Simulation summary

Within DFT (r2SCAN), orthorhombic Sn3PbTe2Se2 [No. 65] is found to have a conventional cell volume of 489.1 Å³ and a number of formula units Z of 2.
Within PET-OMat-S (machine-learned potential), tetragonal Cu4ZrHfSc6 [No. 139] is found to have a unit cell volume of 461.5 Å³ and a number of formula units Z of 2.
Within PET-OMAD-S (machine-learned potential), triclinic AlGa3In2As6 [No. 1] is found to have a volume of the conventional unit cell of 293.7 Å³, a number of formula units Z of 1 and a volume per atom of 24.47 Å³.
Within DFT (r2SCAN), rhombohedral Au12Ag6Pt [No. 148] is found to have a unit-cell volume (hexagonal axes) of 986.1 Å³ and a number of formula units Z of 3.
Within DFT (r2SCAN), tetragonal Mg2SrH6 [No. 123] is found to have a unit-cell volume (9 atoms) of 114.1 Å³ and a volume per atom of 12.68 Å³.
Within SevenNet-0 (machine-learned potential), tetragonal Mo2FeB2 (molybdenum iron boride) [No. 127] is found to have a cell volume of 105.4 Å³ and a number of formula units Z of 2.
KVBr3 [P21/c] was studied in DFT (r2SCAN), where its volume of the unit cell equals 595.8 Å³, its number of formula units Z equals 4 and its volume per atom equals 29.79 Å³.
orthorhombic Bi2In3ScO4 [No. 38] was studied in r2SCAN+rVV10, where its unit cell volume (Z = 2) equals 369.5 Å³.
Within DFT (r2SCAN), Ba3BeMn2O6 [C2] is found to have a unit cell volume (24 atoms) of 378.7 Å³.
rhombohedral NbTaLiKO6 [No. 146] was studied in MACE-MPA-0 (machine-learned potential), where its cell volume (hexagonal axes) equals 395.7 Å³, its number of atoms in the cell equals 30 and its volume per atom equals 13.19 Å³.
Within PET-OMat-S (machine-learned potential), tetragonal Cu12Nb2Ti [No. 87] is found to have a unit-cell volume of 391.1 Å³, a number of atoms in the cell of 30 and a volume per atom of 13.04 Å³.
Within DFT (r2SCAN), monoclinic Sn3Pd2Ca3 [No. 12] is found to have a cell volume V of 399.7 Å³ and a number of formula units Z of 2.
Within DFT-PBEsol, monoclinic WMoZr6N12 [No. 8] is found to have a cell volume V of 488.3 Å³, a number of formula units Z of 2 and a volume per atom of 12.21 Å³.
Within DFT (r2SCAN), tetragonal Al3InAs4 [No. 139] is found to have a volume of the unit cell of 312.6 Å³ and a number of formula units Z of 2.
hexagonal AgNaS [No. 187] was studied in DFT (r2SCAN), where its conventional cell volume (3 atoms) equals 63.29 Å³ and its volume per atom equals 21.10 Å³.
Within DFT (r2SCAN), YScAl2O6 [Imm2] is found to have a unit cell volume (Z = 2) of 196.2 Å³ and a volume per atom of 9.808 Å³.